HSE06 run on orthorhombic BeSiN2 (Pna21) finished: magnetic moment = 0.00 μB per atom